DFT results

- Co₂Si(101) [Pnma] with an Ir₄Si₅(001) [P2₁/m] overlayer: r²SCAN+rVV10 separation work 4.36 J m-2, minimum atom–atom distance between film and substrate 2.21 Å, contact potential across the interface 0.08 eV
- GaP(110) [F-43m] with a Sb₂S₃(100) [Pnma] overlayer: r²SCAN+rVV10 separation work 0.37 J m-2, minimum atom–atom distance between film and substrate 2.50 Å, interface dipole barrier -0.62 eV
- PtS(101) [P4₂/mmc] with a SrS(100) [Fm-3m] overlayer: r²SCAN+rVV10 separation work 0.804 J m-2, minimum atom–atom distance between film and substrate 2.39 Å, interface dipole barrier -2.18 eV
- YMg(111) [Pm-3m] with a HfTe₂(0001) [P-3m1] overlayer: r²SCAN+rVV10 separation work 1.26 J m-2, minimum atom–atom distance between film and substrate 2.92 Å, contact potential across the interface 2.17 eV
- Cm ScAl3N4(010) [wurtzite (11-20)] on P-3m1 MgBr2(0001): r²SCAN+rVV10 separation work 0.27 J m-2, minimum atom–atom distance between film and substrate 2.97 Å, interface dipole barrier 0.25 eV
- K₂S₃(010) [Cmc2₁] with a Nb₃Pt(100) [Pm-3n] overlayer: r²SCAN+rVV10 (remark: this method failed a lab check: work of separation) separation work 3.01 J m-2
- AlInN₂(100) [Pmc2₁] [wurtzite (11-20)] with a BaNbO₃(110) [Pm-3m] overlayer: r²SCAN+rVV10 (remark: this method failed a lab check: work of separation) separation work 1.90 J m-2
- Bi₂TeO₅(100) [Aem2] with a P(010) [Cmce] overlayer: r²SCAN+rVV10 separation work 0.332 J m-2, minimum atom–atom distance between film and substrate 3.08 Å, interface dipole barrier -0.0539 eV
- TaN(10-10) [P-6m2] with a NbSe₂(0001) [P6₃/mmc] overlayer: r²SCAN+rVV10 separation work 0.52 J m-2, minimum atom–atom distance between film and substrate 3.09 Å, contact potential across the interface 0.28 eV
- Bi₂GeTe₄(0001) [R-3m] with a ZnTe(111)B [F-43m] overlayer: r²SCAN+rVV10 separation work 0.34 J m-2, minimum atom–atom distance between film and substrate 2.71 Å
- BaSnO₃(100) [Pm-3m] with a Ho(10-10) [P6₃/mmc] overlayer: r²SCAN+rVV10 (remark: this method failed a lab check: work of separation) separation work 1.33 J m-2
- Cu₂O(111) [Pn-3m] with an AlN(10-10) [P6₃mc] overlayer: r²SCAN+rVV10 separation work 2.66 J m-2, minimum atom–atom distance between film and substrate 1.79 Å, interface dipole barrier -0.191 eV
- Pm-3m YMg(110) on P4mm PbTiO3(100): r²SCAN+rVV10 (remark: this method failed a lab check: work of separation) separation work 2.54 J m-2
- C2/c SrAl4O7(110) on Fd-3m Ge(111): r²SCAN+rVV10 separation work 1.36 J m-2, minimum atom–atom distance between film and substrate 1.81 Å, interface dipole barrier -2.42 eV
- Hf₃Ge₂(110) [P4/mbm] with a TiAl₃(112) [I4/mmm] overlayer: r²SCAN+rVV10 separation work 3.29 J m-2, minimum atom–atom distance between film and substrate 2.43 Å, contact potential across the interface -0.193 eV
- MoGe₂(101) [Pnma] with a Li(100) [Im-3m] overlayer: r²SCAN+rVV10 separation work 2.07 J m-2, minimum atom–atom distance between film and substrate 2.39 Å, contact potential across the interface -1.65 eV
- Co(0001)/Mg-terminated KMgF₃(001): r²SCAN+rVV10 (remark: this method failed a lab check: a work of adhesion's change between two substrates) ideal work of separation (W_sep) 0.530 J m-2, effective work of adhesion min(W_sep, 2γ_metal) 0.525 J m-2, Young's contact angle 143 deg
- ThP(100) [Fm-3m] with a TiGe₂(111) [Fddd] overlayer: r²SCAN+rVV10 separation work 1.57 J m-2, minimum atom–atom distance between film and substrate 2.43 Å, contact potential across the interface 1.58 eV
- Nb(110) [Im-3m] with a LaRu₂(111) [Fd-3m] overlayer: r²SCAN+rVV10 separation work 3.32 J m-2, minimum atom–atom distance between film and substrate 2.36 Å, contact potential across the interface -2.62 eV
- ZrSe₃(001) [P2₁/m] with a Pt₂Si(101) [I4/mmm] overlayer: r²SCAN+rVV10 (remark: this method failed a lab check: work of separation) separation work 0.94 J m-2
- CuZn(110) on TiSi-ended Ti5Si3(0001) (Mn5Si3 structure): r²SCAN+rVV10 ideal work of separation (W_sep) 2.83 J m-2, effective work of adhesion min(W_sep, 2γ_metal) 2.83 J m-2, Young's contact angle 41 deg, equilibrium interfacial distance d0 1.83 Å
- P4/nmm InBi(001) on Pm-3n W(100): r²SCAN+rVV10 separation work 2.56 J m-2, minimum atom–atom distance between film and substrate 2.88 Å, contact potential across the interface -0.532 eV
- Cs₂PtC₂(10-10) [P-3m1] with a ZnS(110) [F-43m] overlayer: r²SCAN+rVV10 separation work 0.220 J m-2, minimum atom–atom distance between film and substrate 3.57 Å, interface dipole barrier 1.03 eV
- Nb(110)/polar orthorhombic hafnia-structured ZrO₂(100): r²SCAN+rVV10 (remark: this method failed a lab check: a work of adhesion's change between two substrates) ideal work of separation (W_sep) 2.41 J m-2, effective work of adhesion min(W_sep, 2γ_metal) 2.41 J m-2, Young's contact angle 92 deg